DFT results

When YSc3Al2N6 [P2/m] is calculated with DFT (PBEsol), the unit cell volume is 130.7 Å³ and the number of atoms in the cell is 12.
We ran r²SCAN+rVV10 on PbPtF6 [R-3m] and found that its volume of the unit cell (hexagonal axes) is 320.2 Å³, its number of formula units Z is 3 and its volume per atom is 13.34 Å³.
When ZrWCoSi2 [F222] is calculated with DFT (r2SCAN), the unit cell volume is 304.5 Å³ and the number of formula units Z is 4.
We ran r²SCAN+rVV10 on CrSe [P4/nmm] and found that its unit cell volume (4 atoms) is 85.92 Å³.
When Mg2SbN3 [C2/c] is calculated with PET-OMat-S (machine-learned potential), the cell volume V (24 atoms) is 313.9 Å³.
We ran DFT (r2SCAN) on omega-Ti and found that its cell volume V (3 atoms) is 51.03 Å³.
When HfSi3C4 [Amm2] is calculated with sX-LDA, the unit cell volume (Z = 2) is 181.3 Å³ and the volume per atom is 11.33 Å³.
When Bi2SeTe2 [Cm] is calculated with PBE+D3(BJ), the unit-cell volume is 616.7 Å³ and the number of formula units Z is 4.
We ran PET-OMAD-S (machine-learned potential) on CdHgZn2Se4 [P3m1] and found that its unit cell volume (8 atoms) is 202.6 Å³.
When SrZnC2O6 [R-3] is calculated with DFT (PBEsol), the cell volume V (hexagonal axes, Z = 3) is 344.4 Å³.
When Ag3Cu3In2 [Pmm2] is calculated with DFT (PBEsol), the unit cell volume (Z = 1) is 132.3 Å³.
When CdMnSnO4 [Imma] is calculated with r²SCAN+U, the unit cell volume (Z = 4) is 372.4 Å³ and the volume per atom is 13.30 Å³.
When GaBN2 [P21] is calculated with DFT (r2SCAN), the conventional cell volume is 789.6 Å³ and the number of formula units Z is 20.
We ran DFT (r2SCAN) on Ba3SrCa4Si4 [Pm] and found that its unit-cell volume is 389.0 Å³ and its number of formula units Z is 1.
When K2NaLiZn2Se4 [C222] is calculated with PET-OMat-S (machine-learned potential), the conventional cell volume is 509.6 Å³ and the number of formula units Z is 2.
We ran DFT (PBEsol) on TiSn3S8 [R-3m] and found that its unit cell volume (hexagonal axes) is 797.9 Å³, its number of atoms in the cell is 36 and its volume per atom is 22.16 Å³.
When KAg2AsO4 [I-42m] is calculated with SevenNet-l3i5 (machine-learned potential), the unit cell volume is 259.7 Å³, the number of atoms in the cell is 16 and the volume per atom is 16.23 Å³.
We ran hybrid DFT (HSE06) on MgLa2HfO6 [R-3] and found that its cell volume V (hexagonal axes) is 391.5 Å³ and its number of atoms in the cell is 30.
We ran optB88-vdW on BaO3 [Aea2] and found that its cell volume V (Z = 4) is 267.7 Å³.
When Ba3SrAg4Se6 [Cm] is calculated with PET-OMat-S (machine-learned potential), the conventional cell volume is 799.3 Å³ and the number of formula units Z is 2.
When PbSi7 [P3m1] is calculated with DFT (LDA), the cell volume V (Z = 1) is 174.2 Å³ and the volume per atom is 21.77 Å³.
We ran vdW-DF3-opt2 on Hf2ZrS4Te2 [P-3m1] and found that its cell volume is 220.8 Å³ and its number of formula units Z is 1.
When VRhPtPd [P4mm] is calculated with DFT (r2SCAN), the unit cell volume (Z = 1) is 56.88 Å³ and the volume per atom is 14.22 Å³.
We ran DFT (PBE) on TiO2 [P3221] and found that its cell volume V (Z = 3) is 181.5 Å³ and its volume per atom is 20.16 Å³.